r²SCAN+rVV10 predicts that Ni₂TiS₃ in P3̄m1, #164 has a density of 4.62 g/cm³, an energy relative to competing phases of 65 meV per atom, an atomization energy per atom of 4.91 eV per atom and a DOS at the Fermi level of 0.58 per eV per atom.
r2SCAN gives Hf₂ZrBe₄H in Imm2, #44 a density of 7.75 g/cm³, an atomization energy per atom of 4.73 eV per atom and a DOS at the Fermi level of 0.536 per eV per atom.
r2SCAN predicts that PdSc₂O₂S₂ in C2/m, #12 has a density of 4.70 g/cm³ and an energy relative to competing phases of 112 meV per atom.
r2SCAN predicts that SrCuBi in P6₃/mmc, #194 has a density of 7.20 g/cm³, an energy relative to competing phases of 36 meV per atom, an atomization energy per atom of 3.30 eV per atom and a DOS at the Fermi level of 0.01 per eV per atom.